First-principles data

| formula | space group | functional | result |
|---|---|---|---|
| monoclinic AlGa5 | P2_1/m, monoclinic | r2SCAN | nearest neighbours (Ga–Ga) 2.69 Å; nearest neighbours (Ga–Al) 2.71 Å |
| NH4InCl3 | P1 | r²SCAN+rVV10 | nearest neighbours (N–H) 1.02 Å; nearest neighbours (H–Cl) 2.22 Å; nearest neighbours (In–Cl) 2.46 Å |
| LiPaMoO4 | C2/m | r²SCAN+U | nearest neighbours (Li–O) 1.93 Å; nearest neighbours (Mo–O) 2.16 Å; nearest neighbours (Pa–O) 2.19 Å |
| orthorhombic AuGdBaSe3 | Cmcm, orthorhombic | r²SCAN+rVV10 | nearest neighbours (Au–Se) 2.59 Å; nearest neighbours (Gd–Se) 2.90 Å; nearest neighbours (Ba–Se) 3.23 Å |
| Nb2VGe6 | C222 | r2SCAN | nearest neighbours (V–Ge) 2.61 Å; nearest neighbours (Ge–Ge) 2.62 Å; nearest neighbours (Nb–Ge) 2.67 Å |
| trigonal CdIBr | P3m1, trigonal | r²SCAN+rVV10 | nearest neighbours (Cd–Br) 2.83 Å; nearest neighbours (Cd–I) 2.96 Å |
| rhombohedral Al3Pt4Sc | R-3m, rhombohedral | r2SCAN | nearest neighbours (Pt–Al) 2.45 Å; nearest neighbours (Sc–Pt) 2.89 Å |
| NaMn3V4O12 | C2/m | r²SCAN+U | nearest neighbours (V–O) 1.90 Å; nearest neighbours (Mn–O) 1.93 Å; nearest neighbours (Na–O) 2.64 Å |
| rhombohedral CdLi4O3 | R-3m, rhombohedral | r2SCAN | nearest neighbours (Li–O) 1.96 Å; nearest neighbours (Cd–O) 2.36 Å |
| tetragonal Ti2Cu2Nd2Ba2O11 | P4/mmm, tetragonal | r2SCAN | nearest neighbours (Ti–O) 1.84 Å; nearest neighbours (Cu–O) 1.96 Å; nearest neighbours (Nd–O) 2.48 Å; nearest neighbours (Ba–O) 2.79 Å |
| orthorhombic Sn5Ni3La2 | Ibam, orthorhombic | r2SCAN | nearest neighbours (Ni–Sn) 2.51 Å; nearest neighbours (La–Sn) 3.17 Å |
| monoclinic RhNiNa2O4 | P2/m, monoclinic | r²SCAN+U | nearest neighbours (Rh–O) 2.00 Å; nearest neighbours (Ni–O) 2.04 Å; nearest neighbours (Na–O) 2.30 Å |
| rhombohedral ScSb3Te6 | R-3m, rhombohedral | r²SCAN+rVV10 | nearest neighbours (Sc–Te) 2.93 Å; nearest neighbours (Sb–Te) 2.94 Å |
| monoclinic Mn2GeCl6 | C2/m, monoclinic | r²SCAN+U+rVV10 | nearest neighbours (Mn–Cl) 2.51 Å; nearest neighbours (Ge–Cl) 2.66 Å |
| monoclinic CuHf4Ge4 | C2/m, monoclinic | r2SCAN | nearest neighbours (Cu–Ge) 2.43 Å; nearest neighbours (Ge–Ge) 2.57 Å; nearest neighbours (Hf–Ge) 2.65 Å |
| tetragonal Al2Au7Ag | I4/mmm, tetragonal | r2SCAN | nearest neighbours (Au–Al) 2.58 Å; nearest neighbours (Ag–Au) 2.92 Å; nearest neighbours (Au–Au) 2.92 Å |